| compound | space group | theory | result |
|---|---|---|---|
| magnesium manganese titanium oxide (MgMn3TiO8) | C2/m | r²SCAN+U | n-type DOS effective mass 6.7 m0; CB effective density of states at room temperature 4.3e+20 cm^-3; energy offset of the next same-spin conduction band 0.00 eV; effective mass of a hole (m*_h) 3.1 m0; DOS effective mass m*_DOS (holes) 7.2 m0; hole effective density of states (Nv) at room temperature 4.8e+20 cm^-3 |
| rubidium manganese selenide (Rb2Mn3Se4) | Ibam | r²SCAN+rVV10 | n-type DOS effective mass 4.6 m0; CB effective density of states at room temperature 2.5e+20 cm^-3; energy offset of the next same-spin conduction band 0.01 eV; effective mass of a hole (m*_h) 3.1 m0; DOS effective mass m*_DOS (holes) 5.8 m0; hole effective density of states (Nv) at room temperature 3.5e+20 cm^-3 |
| GdCuO3 | Pnma | DFT (r2SCAN) | n-type DOS effective mass 2.7 m0; CB effective density of states at room temperature 1.1e+20 cm^-3; energy offset of the next same-spin conduction band 0.20 eV; effective mass of a hole (m*_h) 3.2 m0; DOS effective mass m*_DOS (holes) 5.1 m0; hole effective density of states (Nv) at room temperature 2.9e+20 cm^-3 |
| Rb2Ag2ZrS4 | C222 | r²SCAN+rVV10 | n-type DOS effective mass 0.42 m0; CB effective density of states at room temperature 6.8e+18 cm^-3; energy separation between the two lowest conduction bands 0.64 eV; effective mass of a hole (m*_h) 0.95 m0; DOS effective mass m*_DOS (holes) 2.5 m0; hole effective density of states (Nv) at room temperature 1e+20 cm^-3 |
| C2H2F5N3S | P21/c | r²SCAN+rVV10 | n-type DOS effective mass 1.8 m0; CB effective density of states at room temperature 6.1e+19 cm^-3; energy separation between the two lowest conduction bands 0.19 eV; effective mass of a hole (m*_h) 14 m0; DOS effective mass m*_DOS (holes) 9.8 m0; hole effective density of states (Nv) at room temperature 7.8e+20 cm^-3 |
| Ra3MgTaNbO9 | P3m1 | DFT (r2SCAN) | n-type DOS effective mass 1.3 m0; CB effective density of states at room temperature 3.5e+19 cm^-3; energy separation between the two lowest conduction bands 0.11 eV; effective mass of a hole (m*_h) 2.6 m0; DOS effective mass m*_DOS (holes) 10 m0; hole effective density of states (Nv) at room temperature 7.9e+20 cm^-3 |
| lanthanum rhenium oxide (La2ReO5) | I4/m | DFT (r2SCAN) | n-type DOS effective mass 6.3 m0; CB effective density of states at room temperature 3.9e+20 cm^-3; energy separation between the two lowest conduction bands 0.25 eV; effective mass of a hole (m*_h) 3.9 m0; DOS effective mass m*_DOS (holes) 15 m0; hole effective density of states (Nv) at room temperature 1.4e+21 cm^-3 |
| (ClF2)(AsF6) | C2/c | r²SCAN+rVV10 | n-type DOS effective mass 10 m0; CB effective density of states at room temperature 8.3e+20 cm^-3; energy separation between the two lowest conduction bands 0.00 eV; effective mass of a hole (m*_h) 17 m0; DOS effective mass m*_DOS (holes) 15 m0; hole effective density of states (Nv) at room temperature 1.5e+21 cm^-3 |
| barium uranium telluride (BaU2Te5) | I4/mcm | r²SCAN+rVV10 | n-type DOS effective mass 5.1 m0; CB effective density of states at room temperature 2.9e+20 cm^-3; energy offset of the next same-spin conduction band 0.10 eV; effective mass of a hole (m*_h) 0.44 m0; DOS effective mass m*_DOS (holes) 0.53 m0; hole effective density of states (Nv) at room temperature 9.8e+18 cm^-3 |
| potassium lanthanum yttrium sulfide (K3La2YS6) | C2/m | r²SCAN+rVV10 | n-type DOS effective mass 1.5 m0; CB effective density of states at room temperature 4.6e+19 cm^-3; energy separation between the two lowest conduction bands 0.27 eV; effective mass of a hole (m*_h) 1.4 m0; DOS effective mass m*_DOS (holes) 2.3 m0; hole effective density of states (Nv) at room temperature 8.6e+19 cm^-3 |
| RbNaTeO4 | P63 | DFT (r2SCAN) | n-type DOS effective mass 0.62 m0; CB effective density of states at room temperature 1.2e+19 cm^-3; energy separation between the two lowest conduction bands 0.76 eV; effective mass of a hole (m*_h) 11 m0; DOS effective mass m*_DOS (holes) 18 m0; hole effective density of states (Nv) at room temperature 1.9e+21 cm^-3 |
| RaSr2F6 | I4/mmm | DFT (r2SCAN) | n-type DOS effective mass 0.60 m0; CB effective density of states at room temperature 1.2e+19 cm^-3; energy separation between the two lowest conduction bands 1.32 eV; effective mass of a hole (m*_h) 4.9 m0; DOS effective mass m*_DOS (holes) 11 m0; hole effective density of states (Nv) at room temperature 9.1e+20 cm^-3 |
| indium aluminum chloride (In5AlCl8) | F-43m | r²SCAN+rVV10 | n-type DOS effective mass 3.2 m0; CB effective density of states at room temperature 1.4e+20 cm^-3; energy separation between the two lowest conduction bands 0.00 eV; effective mass of a hole (m*_h) 3.4 m0; DOS effective mass m*_DOS (holes) 7.8 m0; hole effective density of states (Nv) at room temperature 5.4e+20 cm^-3 |
| BaAl2Sb2O7 | R32 | DFT (r2SCAN) | n-type DOS effective mass 3.4 m0; CB effective density of states at room temperature 1.6e+20 cm^-3; energy separation between the two lowest conduction bands 1.21 eV; effective mass of a hole (m*_h) 2.3 m0; DOS effective mass m*_DOS (holes) 2.4 m0; hole effective density of states (Nv) at room temperature 9.2e+19 cm^-3 |
| yttrium copper oxide (YCu7O12) | Im-3 | DFT (r2SCAN) | n-type DOS effective mass 8.9 m0; CB effective density of states at room temperature 6.6e+20 cm^-3; energy offset of the next same-spin conduction band 0.00 eV; effective mass of a hole (m*_h) 1.4 m0; DOS effective mass m*_DOS (holes) 3.8 m0; hole effective density of states (Nv) at room temperature 1.9e+20 cm^-3 |
| Ba2CdUS5 | Cmc21 | r²SCAN+rVV10 | n-type DOS effective mass 5.9 m0; CB effective density of states at room temperature 3.6e+20 cm^-3; energy offset of the next same-spin conduction band 0.00 eV; energy distance to the bottom of the conduction band of opposite spin 0.49 eV; effective mass of a hole (m*_h) 2.0 m0; DOS effective mass m*_DOS (holes) 2.3 m0 |
| CsCuO2 | Cmcm | DFT (r2SCAN) | n-type DOS effective mass 7.7 m0; CB effective density of states at room temperature 5.3e+20 cm^-3; energy separation between the two lowest conduction bands 0.00 eV; effective mass of a hole (m*_h) 2.9 m0; DOS effective mass m*_DOS (holes) 7.3 m0; hole effective density of states (Nv) at room temperature 5e+20 cm^-3 |
| MgSnSi2O6 | C2/c | DFT (r2SCAN) | n-type DOS effective mass 1.5 m0; CB effective density of states at room temperature 4.4e+19 cm^-3; energy separation between the two lowest conduction bands 0.33 eV; effective mass of a hole (m*_h) 6.8 m0; DOS effective mass m*_DOS (holes) 9.1 m0; hole effective density of states (Nv) at room temperature 6.9e+20 cm^-3 |
| Ce2OBr3 | C2/m | r²SCAN+rVV10 | n-type DOS effective mass 18 m0; CB effective density of states at room temperature 1.9e+21 cm^-3; energy offset of the next same-spin conduction band 0.01 eV; energy distance to the bottom of the conduction band of opposite spin 0.22 eV; effective mass of a hole (m*_h) 6.8 m0; DOS effective mass m*_DOS (holes) 5.7 m0 |
| C24H20N2O10 | P1 | r²SCAN+rVV10 | n-type DOS effective mass 5.8 m0; CB effective density of states at room temperature 3.5e+20 cm^-3; energy separation between the two lowest conduction bands 0.14 eV; effective mass of a hole (m*_h) 23 m0; DOS effective mass m*_DOS (holes) 12 m0; hole effective density of states (Nv) at room temperature 9.9e+20 cm^-3 |
| C16H14N2O | P21/m | r²SCAN+rVV10 | n-type DOS effective mass 5.6 m0; CB effective density of states at room temperature 3.3e+20 cm^-3; energy separation between the two lowest conduction bands 0.32 eV; effective mass of a hole (m*_h) 3.9 m0; DOS effective mass m*_DOS (holes) 6.5 m0; hole effective density of states (Nv) at room temperature 4.2e+20 cm^-3 |
| rubidium lanthanum scandium sulfide (Rb2LaScS4) | P2/m | r²SCAN+rVV10 | n-type DOS effective mass 1.3 m0; CB effective density of states at room temperature 3.6e+19 cm^-3; energy separation between the two lowest conduction bands 0.09 eV; effective mass of a hole (m*_h) 0.97 m0; DOS effective mass m*_DOS (holes) 1.2 m0; hole effective density of states (Nv) at room temperature 3.4e+19 cm^-3 |
| magnesium manganese uranium oxide (MgMnUO6) | P42nm | r²SCAN+U | n-type DOS effective mass 4.9 m0; CB effective density of states at room temperature 2.7e+20 cm^-3; energy offset of the next same-spin conduction band 0.00 eV; energy distance to the bottom of the conduction band of opposite spin 0.55 eV; effective mass of a hole (m*_h) 2.4 m0; DOS effective mass m*_DOS (holes) 2.8 m0 |
| Ba3CaSe4 | Cmmm | r²SCAN+rVV10 | n-type DOS effective mass 0.59 m0; CB effective density of states at room temperature 1.1e+19 cm^-3; energy separation between the two lowest conduction bands 0.07 eV; effective mass of a hole (m*_h) 0.77 m0; DOS effective mass m*_DOS (holes) 1.9 m0; hole effective density of states (Nv) at room temperature 6.7e+19 cm^-3 |
| barium tin nitride (Ba6Sn2N) | P21/c | DFT (r2SCAN) | n-type DOS effective mass 0.33 m0; CB effective density of states at room temperature 4.7e+18 cm^-3; energy offset of the next same-spin conduction band 0.01 eV; effective mass of a hole (m*_h) 0.31 m0; DOS effective mass m*_DOS (holes) 0.32 m0 |
| AuPS4 | P-1 | r²SCAN+rVV10 | n-type DOS effective mass 1.4 m0; CB effective density of states at room temperature 4.2e+19 cm^-3; energy separation between the two lowest conduction bands 0.30 eV; effective mass of a hole (m*_h) 1.4 m0; DOS effective mass m*_DOS (holes) 1.3 m0; hole effective density of states (Nv) at room temperature 3.9e+19 cm^-3 |
| C17H14O5S | P-1 | r²SCAN+rVV10 | n-type DOS effective mass 4.2 m0; CB effective density of states at room temperature 2.1e+20 cm^-3; energy separation between the two lowest conduction bands 0.33 eV; effective mass of a hole (m*_h) 8.5 m0; DOS effective mass m*_DOS (holes) 8.5 m0; hole effective density of states (Nv) at room temperature 6.2e+20 cm^-3 |
| FeGa2F9 | P-3m1 | r²SCAN+U | n-type DOS effective mass 29 m0; CB effective density of states at room temperature 4e+21 cm^-3; energy offset of the next same-spin conduction band 0.00 eV; effective mass of a hole (m*_h) 1.7 m0; DOS effective mass m*_DOS (holes) 3.4 m0; hole effective density of states (Nv) at room temperature 1.6e+20 cm^-3 |
| Sr2Fe3O3S2 | Pbam | DFT (r2SCAN) | n-type DOS effective mass 9.4 m0; CB effective density of states at room temperature 7.2e+20 cm^-3; energy offset of the next same-spin conduction band 0.00 eV; effective mass of a hole (m*_h) 22 m0; DOS effective mass m*_DOS (holes) 13 m0; hole effective density of states (Nv) at room temperature 1.1e+21 cm^-3 |
| LiAlS3O6Cl4 | Pnma | r²SCAN+rVV10 | n-type DOS effective mass 14 m0; CB effective density of states at room temperature 1.2e+21 cm^-3; energy separation between the two lowest conduction bands 0.00 eV; effective mass of a hole (m*_h) 13 m0; DOS effective mass m*_DOS (holes) 12 m0; hole effective density of states (Nv) at room temperature 1e+21 cm^-3 |
| strontium bismuth manganese sulfide (Sr2BiMnS5) | Cmc21 | DFT (r2SCAN) | n-type DOS effective mass 2.4 m0; CB effective density of states at room temperature 9.5e+19 cm^-3; energy offset of the next same-spin conduction band 0.18 eV; effective mass of a hole (m*_h) 5.7 m0; DOS effective mass m*_DOS (holes) 7.1 m0; hole effective density of states (Nv) at room temperature 4.7e+20 cm^-3 |
| rubidium zinc neptunium bromide (RbZn2NpBr8) | R-3 | r²SCAN+rVV10 | n-type DOS effective mass 18 m0; CB effective density of states at room temperature 1.9e+21 cm^-3; energy offset of the next same-spin conduction band 0.09 eV; energy distance to the bottom of the conduction band of opposite spin 0.80 eV; DOS effective mass m*_DOS (holes) 17 m0; hole effective density of states (Nv) at room temperature 1.8e+21 cm^-3 |